DFT results

Os₂TaAl (space group No. 225), (331) surface plane
functional: r2SCAN
surface energy: 3.46 J m-2

PdPtS₂ (space group No. 47)
functional: MS-PBEl
enthalpy of formation: -0.33 eV/atom